Simulation summary

Q: What does SCAN+rVV10 give for LaInO$_3$ (lanthanum indate) (R$\bar{3}$c, no. 167)?
A: The cell volume V (hexagonal axes, Z = 6) is 418.5 Å³.